First-principles data

Formula, Space group, System, Method, Result
Al4CaO7, C2/c, lithium substitutional on calcium (Li_{Ca}), r²SCAN with HSE06 band edges, unpaired electrons (charge 0) 1; unpaired electrons (charge -1) 0.00
AlMn3, Fm-3m, -, DFT-r2SCAN, net moment 0.94 μB per atom
IOPu, P4/nmm, -, r²SCAN+rVV10, nearest neighbours (Pu–O) 2.33 Å; nearest neighbours (Pu–I) 3.39 Å
Ag2Ba8Pt, C2/m, -, DFT-r2SCAN, energy above hull 29 meV/atom; cohesive energy 2.80 eV/atom; density 4.50 g/cm³; formation energy with spin-orbit coupling -0.267 eV/atom